First-principles data

## LiLa2Pt4Si3 (lithium lanthanum platinum silicide) [P-4m2]
r2SCAN results
average volume per atom: 18.2 Å³/atom

## La-Mg-Ru-Pt compound La2Mg4RuPt [Amm2]
r2SCAN results
La 5d contribution to N(EF) in states per eV per La atom: 1.01
La 4f contribution to N(EF) in states per eV per La atom: 0.12
Ru 4d contribution to N(EF) in states per eV per Ru atom: 0.64
Pt 5d contribution to N(EF) in states per eV per Pt atom: 0.16

## Rh-Hg compound RhHg2 [P4/mmm]
r2SCAN results
remark: metallic, and in good metals electrons carry most of the heat
Pugh's ductility index (B/G): 2.42
longitudinal sound velocity vL: 3.53 km/s
shear sound velocity: 1.82 km/s
average elastic wave velocity vm: 2.04 km/s
ΘD: 219 K
κL,min: 0.52 W/m·K

## BaCr2O4 [Pmmn], at 300 K
r²SCAN+U results
v_median of heat carriers along the axis of smallest κ: 2.9 km/s
median relaxation time τ of the heat carriers in the most thermally resistive direction: 20 ps

## HgGa4Sb4Te [R3m]
r²SCAN with spin–orbit coupling results
remark: The undoped crystal's own electrons and holes change the coefficient by 10 μV/K or more up to 10¹⁸ per cm³ at 300 K, up to 10¹⁹ at 600 K and up to 10¹⁹ at 900 K, and the second set's often at heavier doping and lower temperature too. Those values, of which some even have their sign reversed, hang on the gap, and on giving electrons and holes the same relaxation time. r2SCAN can close a real gap. HSE06 gives these bands a gap of 0.34 eV
Seebeck coefficient α at 600 K without doping: -104 uV/K
Seebeck coefficient α at 900 K without doping: -163 uV/K

## Co2NpBr8 (cobalt neptunium bromide) [C2/m]
r²SCAN+U+rVV10 results
me* (8° from [100]): 13 mₑ
electron effective mass in a direction tilted 8 degrees from the perpendicular to the ab plane: 18 mₑ
electron effective mass along the b axis: 34 mₑ

## ordered Cd0.25Zn0.75S(010) [Cm], film 7.7 angstroms in thickness
GAM results
E_vac − E_CBM: 3.56 eV

## Np2MnIr3 [R-3m], 193Ir Mössbauer spectrum
r2SCAN results
isomeric shift of iridium referred to Ir metal: 1.25 mm/s

## ordered NaInS1.5Te0.5 [C2]
PBEsol results
remark: without LO-TO splitting
highest-frequency Γ mode without LO–TO splitting: 321 cm⁻¹

## SrPd4Sn12 [Im-3]
r2SCAN results
reflectance at 450 nm: 66 %
reflectance at 550 nm: 67 %
reflectance at 633 nm: 64 %
reflectance at 650 nm: 63 %

## strontium hexafluorogermanate [R-3], neutral vacant Ge site, 32-atom supercell
HSE06 results
computed energy separation between the highest filled and lowest empty states: 3.577 eV
net spin magnetization integrated over the cell: 2 μ_B
maximum atom-resolved spin moment: 0.791 μ_B

## Mg2AsN3 [Cmc21]
perturbation theory (r²SCAN) results
high-frequency dielectric constant used as input to AMSET: 4.4

## BaRhCuSb2 [P4/nmm]
r2SCAN results
volume-specific absorption cross-section σ_abs/V of a small sphere in H₂O (400–700 nm): 21 μm²/μm³
volume-specific absorption cross-section σ_abs/V of a small sphere in H₂O (700–1350 nm): 10 μm²/μm³

## Cs3Mg2PaS6 (cesium magnesium protactinium sulfide) [C2/m]
r²SCAN+rVV10 results
computed Eg: 2.33 eV

## Au2Ag8InSb (gold silver indium antimonide) [C2/m], P = 10 GPa
r2SCAN results
largest Au–ligand distance in the first coordination shell: 2.941 angstrom
volumetric change: -7.707 %

## C12H13N3O6 [P21]
r²SCAN+rVV10 results
me*: 15.00 mₑ